DFT results

At the r2SCAN+rVV10 level, K2SrPaS4 [#10] shows a closest Pa–S contact distance of 2.71 Å, a closest Sr–S contact distance of 2.96 Å and a closest K–S contact distance of 3.12 Å. According to r²SCAN, MgMnGe [#129] has a crystal density of 4.79 g/cc, an E_compound − E_competing phases of -36 meV per atom, an atomisation energy per atom of 3.24 eV/atom and a density of states at the Fermi level of 0.29 per eV per atom. At the HSE06 level, Ce on Ag's site in Ag2Al2Se3S [C2] shows a trap level E_t − E_v (1+/2+) of 1.85 eV, a trap depth E_c − E_t (1+/2+) of 0.65 eV, a trap level E_t − E_v (0/1+) of 2.23 eV and a donor ionization energy (0/1+) of 0.27 eV. At the r²SCAN level, NbMnRuIr [#216] ((111) in-plane biaxial strain of +0.5%) shows a lowest optical phonon frequency at Γ (imaginary shown as negative) of 176.4 cm⁻¹.